| formula | space group | functional | result |
|---|---|---|---|
| MAX-phase Zr2InN | - | phonons alone in r²SCAN, at 300 K | electron mean free path at 300 K 6.5 nm; resistivity due to electron-phonon scattering at 300 K 30.89 μΩ cm |
| Tb2Ni3Si5 | Ibam, no. 72 | phonons alone in PBEsol, at 300 K | electron mean free path at 300 K 11.9 nm |